Simulation summary

Formula, Space group, Functional, Result
Ba2YAlPo5, Cmc21, DFT-r2SCAN, cell volume V 1399 Å³; number of formula units Z 4
Sn2S3, C2/m, r2SCAN+rVV10, cell volume V (10 atoms) 230.8 Å³
Sc3RhIn2, P4/mmm, DFT-HSE06, cell volume V (Z = 1) 123.1 Å³
CoPd2CuSn4, P3m1, DFT-PBEsol, cell volume V 148.1 Å³; number of formula units Z 1
Mo6IrPt, Pm-3, DFT-PBEsol, cell volume V (8 atoms) 120.9 Å³; volume per atom 15.12 Å³
Nb2W3Mo4, P-3m1, DFT-r2SCAN, cell volume V 145.4 Å³; number of atoms in the cell 9
cubic perovskite SrTaO3, -, DFT-r2SCAN, cell volume V 65.50 Å³; number of formula units Z 1
CdZn5O6, Cm, BLYP, cell volume V (24 atoms) 325.2 Å³
Zr3GeO8, I-42m, MACE-MPA-0 (machine-learned potential), cell volume V (Z = 2) 273.9 Å³
antifluorite K2Se, Fm-3m, SevenNet-0 (machine-learned potential), cell volume V (12 atoms) 466.0 Å³
LaNi2In, Pmma, DFT-PBEsol, cell volume V (Z = 2) 149.6 Å³; volume per atom 18.70 Å³
Ta3TiCo2, Fmm2, r2SCAN-L, cell volume V (24 atoms) 365.1 Å³
MgCd2ZnTe4, Cm, DFT (LDA), cell volume V 495.8 Å³; number of formula units Z 2; volume per atom 30.99 Å³
Sm4Mg13Ni4Cd3, Cmmm, DFT-r2SCAN, cell volume V 1023 Å³; number of formula units Z 2
CeReN3, Pm-3m, DFT-r2SCAN, cell volume V (Z = 1) 60.25 Å³
CaZn, Pnma, optPBE-vdW, cell volume V 212.0 Å³; number of atoms in the cell 8; volume per atom 26.49 Å³